First-principles data

K3BiHg2O6 in C2/m by DFT-r2SCAN → electrons per atom (filled shells, K 3p) 5.9, band centre from the valence band top (filled shells, K 3p) -12.44 eV, electrons per atom (filled shells, Bi 6s) 1.1, band centre from the valence band top (filled shells, Bi 6s) -8.69 eV, electrons per atom (filled shells, Bi 6p) 1.1, band centre from the valence band top (filled shells, Bi 6p) -3.59 eV
Ca4CuP3 in P63/mmc, hexagonal by DFT-r2SCAN → electrons per atom (filled shells, Cu 3d) 9.8, band centre from the valence band top (filled shells, Cu 3d) -2.52 eV, electrons per atom (filled shells, P 3p) 4.9, band centre from the valence band top (filled shells, P 3p) -2.05 eV
Ca5AuGa2 in I4/mcm by DFT-r2SCAN → electrons per atom (filled shells, Au 5d) 9.9, band centre from the Fermi level (filled shells, Au 5d) -4.46 eV, electrons per atom (filled shells, Ga 4s) 1.5, band centre from the Fermi level (filled shells, Ga 4s) -5.82 eV, electrons per atom (filled shells, Ga 4p) 3.2, band centre from the Fermi level (filled shells, Ga 4p) -1.32 eV
C22H26N4O4 in P-1 by r2SCAN+rVV10 → electrons per atom (filled shells, N 2p) 3.4, band centre from the valence band top (filled shells, N 2p) -4.55 eV